Simulation summary

Ag5Si3 (#12)
functional: r2SCAN meta-GGA
avg. NN distance at the Si site (12 neighbors): 2.974 Å